Computed values

Q: What does r2SCAN give for the (011) Hf2Ni3Al5 surface (Cmc21, no. 36) (no spin)?
A: The surface energy σ is 2.04 J/m2.

Task: estimate the r2SCAN result for the (10-10) surface of Ga2AlSb3 (P63mc) (7.5 Å film).
Answer: computed lowest direct band-gap energy E_dir 0.884 eV

Task: estimate the r2SCAN result for RbSbF6 (R-3, no. 148).
Answer: stiffness coefficient c11 38.6 GPa, stiffness coefficient c12 11.0 GPa, stiffness coefficient c13 5.7 GPa, stiffness coefficient c33 36.0 GPa, stiffness coefficient c44 5.8 GPa and stiffness coefficient c14 0.2 GPa

Task: estimate the HISS result for the (101) Ti2RuNi2Al5 surface (P4/mmm, no. 123) (5.7 Å film).
Answer: work function Φ 3.94 eV

Task: estimate the r2SCAN+U result for NaCu2SnF8 (Cmmm, no. 65).
Answer: degree of spin polarization of the current -100 %

Q: What does r2SCAN give for Cu2OCl2 (Fddd, no. 70)?
A: The net spin moment is 0.00 μB per atom.

Task: estimate the r2SCAN+rVV10 result for PtBi2Se (R-3m).
Answer: volume-normalised absorption cross-section of a small spherical particle in water over 400–700 nm 10 μm²/μm³ and volume-normalised absorption cross-section of a small spherical particle in water over 700–1350 nm 4.0 μm²/μm³

Q: What does r2SCAN give for Ti3BiTe (P21/m, no. 11)?
A: The Vzz at the Bi nucleus is -7.30 ×10²¹ V/m², the asymmetry parameter of the electric field gradient at Bi is 0.52, the magnitude of e²qQ/h at the Bi site is 74.5 MHz, the max. NQR freq. (Bi) is 12.1 MHz, the Vzz at the Te nucleus is 4.64 ×10²¹ V/m² and the asymmetry parameter of the electric field gradient at Te is 0.28.